DFT results

Compound & Symmetry & Method & Result \\
\hline
Fe$_{2}$Pt$_{2}$PdNi & Cm & r2SCAN & unit-cell volume (12 atoms) 163.4 Å³; volume per atom 13.62 Å³ \\
Hf$_{2}$CuGe$_{2}$ & C2/m & r2SCAN & unit-cell volume (Z = 4) 334.0 Å³ \\
cubic perovskite potassium magnesium fluoride & - & PBE & unit-cell volume 66.24 Å³; number of atoms in the cell 5 \\
Cs2AgSbBr6 & P4/mmm & PBEsol & unit-cell volume (10 atoms) 345.2 Å³; volume per atom 34.52 Å³ \\
rubidium niobate & Imma & r2SCAN+rVV10 & unit-cell volume (20 atoms) 416.8 Å³; volume per atom 20.84 Å³ \\
PaNi$_{4}$As$_{2}$ & P4$_{2}$/mnm & r2SCAN & unit-cell volume 196.4 Å³; number of formula units Z 2; volume per atom 14.03 Å³ \\
YNi$_{4}$Ge & P6$_{2}$22 & r2SCAN & unit-cell volume (18 atoms) 247.1 Å³ \\
SnGe7Si4 & P1 & r2SCAN & unit-cell volume (Z = 1) 272.5 Å³ \\
LiV$_{6}$O$_{7}$ & R$\bar{3}$m & r2SCAN & unit-cell volume (hexagonal axes, Z = 3) 402.8 Å³ \\
Nb$_{2}$Te & C2/m & r2SCAN & unit-cell volume 499.9 Å³; number of formula units Z 8 \\
HfZr$_{3}$CN$_{3}$ & R3m & PET-MAD-S 1.6 (machine-learned potential) & unit-cell volume (hexagonal axes, 24 atoms) 295.0 Å³ \\
Ca$_{3}$HfZr$_{2}$N$_{6}$ & C2/m & PBEsol & unit-cell volume (24 atoms) 309.9 Å³ \\
CsRbO$_{2}$ & C2/c & r2SCAN & unit-cell volume 389.4 Å³; number of formula units Z 4 \\
BaZn$_{2}$AgGa & I4mm & HSE06 & unit-cell volume (Z = 2) 233.0 Å³; volume per atom 23.30 Å³ \\
IrSbTe & P2$_{1}$3 & r2SCAN & unit-cell volume (12 atoms) 268.0 Å³; volume per atom 22.33 Å³ \\
Ta5NbW6 & Immm & r2SCAN & unit-cell volume (Z = 2) 402.8 Å³ \\